Computed values

strontium zinc oxide (SrZn2O3) (space group Immm); ensemble Monte Carlo (on r2SCAN's valleys corrected by HSE06); electron mobility along the field by Monte Carlo 140 cm²/(V s); mean energy of electrons at 300 kV/cm 0.156 eV; mean velocity of electrons over their first 50 nm at 300 kV/cm 1.70 10⁷ cm/s; drift velocity of electrons at 300 kV/cm 1.79 10⁷ cm/s